r2SCAN+rVV10 predicts that Tl3U3VSe8 [#166] has a magnetic moment of 0.7 Bohr magnetons per atom. r2SCAN with spin–orbit coupling predicts that electrons in BaSr2Bi2 [P-3m1] (remark: The undoped crystal's own electrons and holes change the coefficient by 10 μV/K or more up to 10¹⁸ per cm³ at 900 K, and the second set's often at heavier doping and lower temperature too. Those values hang on the gap, and on giving electrons and holes the same relaxation time. r2SCAN usually makes a gap too narrow. HSE06 gives these bands a gap of 1.01 eV) has a thermopower at 600 K for a doping level of 1e+18 cm⁻³ of -639 μV/K, a thermopower at 600 K for a doping level of 1e+19 cm⁻³ of -441 μV/K, a thermopower at 600 K for a doping level of 1e+20 cm⁻³ of -250 μV/K and a thermopower at 600 K for a doping level of 1e+21 cm⁻³ of -98 μV/K.